Simulation summary

r2SCAN run on IrAsO4 (I41md) finished: width of the hyperbolic region = 0.06 eV, mean imaginary dielectric constant ε₂ due to interband transitions at wavelengths of 800 to 2500 nm = 3.3
r2SCAN run on Rh5PdGa4 (P4/mmm) finished: width of the hyperbolic region = 0.00 eV, mean imaginary dielectric constant ε₂ due to interband transitions at wavelengths of 800 to 2500 nm = 37
r2SCAN run on SmPd2Al3 (P6/mmm) finished: width of the hyperbolic region = 0.00 eV, mean imaginary dielectric constant ε₂ due to interband transitions at wavelengths of 800 to 2500 nm = 19
r2SCAN run on Mg13Ga3 (Amm2) finished: width of the hyperbolic region = 0.00 eV, mean imaginary dielectric constant ε₂ due to interband transitions at wavelengths of 800 to 2500 nm = 91
r2SCAN run on Mg3Pd4Ga4 (Immm) finished: width of the hyperbolic region = 0.00 eV, mean imaginary dielectric constant ε₂ due to interband transitions at wavelengths of 800 to 2500 nm = 57
r2SCAN run on MgPt6Al5 (C2/m) finished: width of the hyperbolic region = 0.00 eV, mean imaginary dielectric constant ε₂ due to interband transitions at wavelengths of 800 to 2500 nm = 24
r2SCAN run on Ag3GaAl6 (P-3m1) finished: width of the hyperbolic region = 0.00 eV, mean imaginary dielectric constant ε₂ due to interband transitions at wavelengths of 800 to 2500 nm = 86
r2SCAN run on Ag4Ga2Al (P-1) finished: width of the hyperbolic region = 0.00 eV, mean imaginary dielectric constant ε₂ due to interband transitions at wavelengths of 800 to 2500 nm = 53
r2SCAN run on Au6In2Si (R-3m) finished: width of the hyperbolic region = 0.00 eV, mean imaginary dielectric constant ε₂ due to interband transitions at wavelengths of 800 to 2500 nm = 54
r2SCAN run on Sc3Ru2Ge (P4/mmm) finished: width of the hyperbolic region = 0.00 eV, mean imaginary dielectric constant ε₂ due to interband transitions at wavelengths of 800 to 2500 nm = 26
r2SCAN run on NiAs-type IrSn finished: width of the hyperbolic region = 0.00 eV, mean imaginary dielectric constant ε₂ due to interband transitions at wavelengths of 800 to 2500 nm = 17
r2SCAN run on CaPdPtAl5 (Imm2) finished: width of the hyperbolic region = 0.00 eV, mean imaginary dielectric constant ε₂ due to interband transitions at wavelengths of 800 to 2500 nm = 36
r2SCAN run on La3Au9Ga2 (Immm) finished: width of the hyperbolic region = 0.00 eV, mean imaginary dielectric constant ε₂ due to interband transitions at wavelengths of 800 to 2500 nm = 50
r2SCAN run on LaNi2Ga2 (P4/nmm) finished: width of the hyperbolic region = 0.00 eV, mean imaginary dielectric constant ε₂ due to interband transitions at wavelengths of 800 to 2500 nm = 41
r2SCAN run on Ba2Ag4InGa3 (P-4m2) finished: width of the hyperbolic region = 0.00 eV, mean imaginary dielectric constant ε₂ due to interband transitions at wavelengths of 800 to 2500 nm = 36
r2SCAN run on Rh2Be7 (Cmcm) finished: width of the hyperbolic region = 0.00 eV, mean imaginary dielectric constant ε₂ due to interband transitions at wavelengths of 800 to 2500 nm = 36